DFT results

Task: estimate the r2SCAN meta-GGA result for monoclinic La3 N1 O1 Se2 in C2/m (T = 600 K).
Answer: cubic forces at classical thermal displacements percent of harmonic 22, four phonon percent of heat carrying phonons scattering 17 and tunnelling percent of conductivity 17

Q: What does r2SCAN+U give for tetragonal Ce1 Co1 K2 O4 in I-4?
A: The nearest neighbours (Co–O) is 1.98 Å, the nearest neighbours (Ce–O) is 2.12 Å and the nearest neighbours (K–O) is 2.68 Å.

Q: What does r2SCAN+rVV10 give for a film of copper disulfide (100) on magnesium oxide (100) (remark: this method failed a lab check: work of separation)?
A: The work of separation is 0.452 J/m².

Task: estimate the r2SCAN meta-GGA result for tetragonal La1 Pt1 Sr1 in P4/mmm.
Answer: plasma frequency 3.46 eV, rms Fermi velocity 4.88 ×10⁵ m/s, resistivity times mean free path 21.5 ×10⁻¹⁶ Ω m², lowest plasma frequency 2.88 eV, highest plasma frequency 3.72 eV and resistivity times mean free path along best axis 19.2 ×10⁻¹⁶ Ω m²